crystal, space group, case, method, remark, result
Dy1 Ga1 O3, No. 62, -, Boltzmann equation in the hybrid HSE06, -, "wave-like tunneling fraction of κ_L at 300 K from the Boltzmann transport equation with HSE06 8.04 %; HSE06 Boltzmann-transport lattice thermal conductivity anisotropy (highest/lowest direction) at 300 K 1.10; HSE06 Boltzmann-transport lattice thermal conductivity κ_l along the poorest-conducting direction at 300 K 6.16 W m⁻¹ K⁻¹; average phonon broadening relative to mode frequency at 300 K from the BTE with the HSE06 hybrid functional 2.33 %; average lattice thermal conductivity at 300 K from the Boltzmann transport equation (HSE06) 6.46 W m⁻¹ K⁻¹; κ_l,avg (HSE06, T = 300 K, grain size 20 nm) 2.86 W m⁻¹ K⁻¹"
As1 Ga2 P1 Se6 Te2, No. 1, -, hybrid DFT (HSE06), -, calculated energy band gap 1.1 eV
Bi2 Cu1 Sc1, No. 129, -, DFT (r2SCAN), -, absorption cross section per unit volume of a small sphere in water from 400 to 700 nm 13 μm²/μm³; absorption cross section per unit volume of a small sphere in water from 700 to 1350 nm 3.9 μm²/μm³
Cu3 Ge1 La2, No. 25, -, AM05, -, density of states within about 0.2 eV of the Fermi energy 0.655 states/eV per atom
B1 H3 Li1, No. 12, -, DFT (r2SCAN), -, compression modulus 32 GPa
Fe1 Ir6 W1, No. 123, -, DFT (r2SCAN), -, G 209 GPa; tensile modulus 521 GPa; ν 0.25; density ρ 20.4 g/cm3; K 342 GPa; universal anisotropic index 0.48
YAsO3, R3m, -, DFT (r2SCAN), -, mean net atomic charge of Y from Bader analysis 2.28 e; mean net atomic charge of As from Bader analysis 1.73 e; mean net atomic charge of O from Bader analysis -1.34 e
B16 Ni1 P16 Si31, No. 5, -, DFT (r2SCAN), -, compression modulus 125 GPa
P3121 GeO2(10-10)/P3121 AlPO4(10-10) stack, -, -, r2SCAN+rVV10, -, shortest nearest-neighbour distance across the interface 1.70 Å
Pt1 Rh2 Ti3, No. 123, -, DFT (r2SCAN), -, Ti 3d PDOS at E_F (states/eV/Ti atom) 1.16; Rh 4d PDOS at E_F (states/eV/Rh atom) 0.50; Pt 5d PDOS at E_F (states/eV/Pt atom) 0.27
Fe4 Ga1 V3, No. 166, -, DFT (r2SCAN), -, EFG V_zz (Ga) 1.04 ×10²¹ V/m²; (V_xx − V_yy)/V_zz at the Ga site 0.00; magnitude of the Ga quadrupole coupling constant 4.28 MHz; Ga NQR frequency ν_NQR (highest line) 2.14 MHz
α-SnS, -, "S-site Cl, Δμ at the growth limit of lowest defect ΔH_f", r2SCAN+rVV10 with HSE06 band edges, further charges may be stable, energy of formation for net charge +1 with the electron chemical potential at the VBM -0.20 eV; energy of formation for net charge 0 with the electron chemical potential at the VBM 0.98 eV
Cr1 O6 Te1 Y1, No. 163, -, hybrid DFT (HSE06), -, calculated energy band gap 4.6 eV
Pd3 Te2, No. 72, -, DFT (r2SCAN), -, interband ε_2 at 0.5 eV 70; interband ε_2 at 0.75 eV 51; interband ε_2 at 1 eV 36; interband ε_2 at 1.25 eV 25; interband ε_2 at 1.5 eV 21; interband ε_2 at 2 eV 13
Ga1 Pt1 Rh1 Sc1, No. 119, -, DFT (r2SCAN), -, EFG V_zz (Sc) -0.98 ×10²¹ V/m²; (V_xx − V_yy)/V_zz at the Sc site 0.00; magnitude of the Sc quadrupole coupling constant 5.19 MHz; Sc NQR frequency ν_NQR (highest line) 1.11 MHz; EFG V_zz (Rh) 3.57 ×10²¹ V/m²; (V_xx − V_yy)/V_zz at the Rh site 0.00
ordered Sn0.875Ge0.125O2, No. 71, Ge-site Sb, hybrid DFT (HSE06), -, trap level E_t − E_v (+1/0) 2.81 eV; trap depth E_c − E_t (+1/0) 0.02 eV
a-Sn24.2Zn13.6O62.1, -, -, r2SCAN+rVV10, a learned potential made the glass, amorphous limit of thermal conductivity (Cahill–Pohl) at 300 K 0.96 W m⁻¹ K⁻¹; Cahill minimum lattice thermal conductivity κ_min at high temperature 1.1 W m⁻¹ K⁻¹; longitudinal sound velocity 5.20 km/s; transverse sound velocity v_t 2.63 km/s
N1 Zr4, No. 221, -, DFT (r2SCAN), -, unit cell dimension a 4.563 Å; density ρ 6.621 g/cm3; mean NN distance 2.471 Å
Li5CmO5, No. 12, -, DFT (r2SCAN), -, volume per atom 11 Å³ per atom
BaYAgS3, Cmcm, electrons, r2SCAN + spin-orbit coupling, -, thermopower at 600 K for a doping level of 1e+18 cm⁻³ -555 uV/K; thermopower at 600 K for a doping level of 1e+19 cm⁻³ -358 uV/K; thermopower at 600 K for a doping level of 1e+20 cm⁻³ -174 uV/K; thermopower at 600 K for a doping level of 1e+21 cm⁻³ -53 uV/K
Ag2CuPdCl6, P1, -, r2SCAN+U+rVV10, -, formation energy relative to the convex hull 47 meV/atom; density ρ 4.44 g/cm3
"largely disordered LuRh/HfO2, with 4.5 interfacial O atoms per nm²", -, -, r2SCAN with HSE06 band edges, a learned potential made the glass; doubtful, p-type Schottky barrier 4.336 eV
KRbLi2I4, Amm2, -, WC, doubtful: it includes the strain energy of another functional's geometry, "E_mix (ref. RbLiI2 and KLiI2, both Cmcm) 0.869 meV/atom"
LaMgAg2, R-3m, -, DFT (r2SCAN), -, real permittivity ε′ at 633 nm -6.7; imaginary part of the dielectric constant at a wavelength of 633 nm 13
4H-SiC(0001)/Ta2B interface, -, -, r2SCAN with HSE06 band edges, this method failed its lab check, n-type Schottky barrier 1.10 eV; p-type Schottky barrier 2.04 eV
La1 O7 Si2 Ti1, No. 5, -, r2SCAN+U, -, shortest Si–O bond length 1.61 Å; shortest Ti–O bond length 1.97 Å; shortest La–O bond length 2.35 Å
Ag2 Al1 Zn1, No. 8, -, DFT (r2SCAN), -, density of states at the Fermi level 0.22 per eV per atom
Ag1 Ba1 Ga1, No. 198, -, DFT (r2SCAN), -, compression modulus 42 GPa
Mg2HgS3, Fdd2, "S vacancy, site 16b at 0.01 0.08 0.88", DD-RSH-CAM, -, trap level E_t − E_v (+2/0) 2.03 eV; trap depth E_c − E_t (+2/0) 1.46 eV; trap level E_t − E_v (0/-2) 3.24 eV; trap depth E_c − E_t (0/-2) 0.24 eV
Ba2 Ca3 Si7, No. 189, -, DFT (r2SCAN), -, G 37.5 GPa; tensile modulus 91.7 GPa; ν 0.22; density ρ 3.31 g/cm3; K 54.8 GPa; universal anisotropic index 0.06
V3Ge0.5Ga0.5, Pm-3n, random alloy, DFT (r2SCAN), -, average first-neighbour V–Ge interatomic distance 2.66 Å; average first-neighbour V–Ga interatomic distance 2.68 Å
B2 Co2 Nd1, No. 14, -, DFT (r2SCAN), -, nearest-neighbour B–B distance 1.79 Å; shortest Co–B bond length 1.96 Å; shortest Nd–Co bond length 2.81 Å